Computed values

| Compound | Symmetry | Functional | Result |
|---|---|---|---|
| CsRbCa2P2 | P4mm | r2SCAN+rVV10 | ab-plane hole mass 2.5 m_0; m$_h$* along c 0.53 m_0 |
| PbGd2Br2 | P-3m1 | r2SCAN+rVV10 | ab-plane hole mass 0.63 m_0; m$_h$* along c 16 m_0 |
| rhombohedral cesium potassium aluminum fluoride Cs$_2$KAl$_3$F$_{12}$ | R$\bar{3}$m, #166 | r2SCAN | ab-plane hole mass 16 m_0; m$_h$* along c 24 m_0 |
| TlSrAsS4 | P21/m | r2SCAN+rVV10 | hole effective mass along the b axis 0.70 m_0; m* of holes at 6° from the normal to (001) 0.93 m_0; hole mass 6° off the a-axis 1.5 m_0 |
| monoclinic Mn$_2$SO$_6$H$_2$ | C2/c, #15 | r2SCAN+U | m* of holes at 15° from the normal to (001) 2.9 m_0; hole effective mass along the b axis 11 m_0; hole mass 15° off the a-axis 40 m_0 |
| rhombohedral calcium platinum oxide Ca$_4$PtO$_6$ | R$\bar{3}$c, #167 | r2SCAN | ab-plane hole mass 3.7 m_0; m$_h$* along c 5.6 m_0 |
| calcite LuBO$_3$ | - | r2SCAN | ab-plane hole mass 1.3 m_0; m$_h$* along c 2.3 m_0 |
| Tl3Re2NBr10 | I4/mmm | r2SCAN+rVV10 | ab-plane hole mass 5.4 m_0; m$_h$* along c 4.6 m_0 |